Simulation summary

[DFT (r2SCAN)] orthorhombic Pt2Sc3La [Pmc2_1]: electrons per atom (filled shells, La 5d) = 2.5, band centre from the Fermi level (filled shells, La 5d) = -2.05 eV, electrons per atom (filled shells, La 4f) = 0.2, band centre from the Fermi level (filled shells, La 4f) = -2.07 eV, electrons per atom (filled shells, Sc 3d) = 1.8, band centre from the Fermi level (filled shells, Sc 3d) = -1.89 eV
[DFT (r2SCAN)] orthorhombic Y3SbS6 [Cmc2_1]: mean Bader basin volume (Y) = 14.8 Å³, mean Bader basin volume (Sb) = 23.2 Å³, mean Bader basin volume (S) = 28.8 Å³
[r2SCAN with spin–orbit coupling] rhombohedral GaScK2Br6 [R-3]: r2SCAN gap with the coupling = 2.63 eV
[DFT (r2SCAN)] tetragonal RhFe6Ge [P4/mmm]: density = 8.45 g/cm³, energy above competing phases = 80 meV/atom, cohesive energy = 4.73 eV/atom, states at Fermi level = 0.58 per eV per atom
[DFT (r2SCAN)] tetragonal Cr2Sr2OSe2F2 [I4/mmm]: Neel temperature = 322 K, mean field temperature = 769 K, Curie Weiss temperature = -772 K, magnon bandwidth = 122 meV, fastest magnon speed = 31 km/s
[AM05] monoclinic La2Sc [C2/c] (remark: doubtful: it includes the strain energy of another functional's geometry): formation energy = 0.07 eV/atom
[DFT (r2SCAN)] orthorhombic Pt3Ge2 [Pnma]: vibrational free energy (50 K) = 23 meV/atom, vibrational free energy (100 K) = 17 meV/atom, vibrational free energy (200 K) = -8 meV/atom, vibrational free energy (298 K) = -45 meV/atom, vibrational free energy (600 K) = -202 meV/atom, vibrational free energy (1000 K) = -469 meV/atom
[DFT (r2SCAN)] TlCr3V2S8 [Cm]: largest atomic moment = 2.73 μB, magnetisation = 0.00 T, lead of parallel spins over the best other order = -20 meV per magnetic atom
[DFT (r2SCAN)] hexagonal Sn3PdIrRhLa3 [P-6]: states at Fermi level with spin-orbit coupling = 0.54 per eV per atom
[DFT (r2SCAN)] Re4MnAlB2 [P-6m2]: magnetic moment = 0.00 μB/atom
[r2SCAN+rVV10] monoclinic CoNiTe4 [C2/m]: absorption of a small sphere in water (400 to 700 nm) = 18 μm²/μm³, absorption of a small sphere in water (700 to 1350 nm) = 4.8 μm²/μm³
[HSE06 with spin–orbit coupling] Bi3AsTe3 [P21/m]: undoped Seebeck coefficient (300 K) = -67 μV/K, undoped Seebeck coefficient (600 K) = -102 μV/K, undoped Seebeck coefficient (900 K) = -113 μV/K
[HISS] orthorhombic InScYN3 [Pmmn], (010) face, 11.8 Å film: calculated band gap = 2.77 eV
[DFT (r2SCAN)] hexagonal SnV4C2Sb [P-6m2]: states at the Fermi level = 0.62 per eV per atom
[DFT (r2SCAN)] triclinic In2Co [P-1]: magnetisation = 0.14 T, spin polarisation at Fermi level = -15 %
[r2SCAN+rVV10] monoclinic PtBa4O [C2/c]: field gradient Vzz (O) = 1.21 ×10²¹ V/m², field gradient's asymmetry (O) = 0.50, quadrupole coupling size (O) = 0.747 MHz, highest NQR line (O) = 0.215 MHz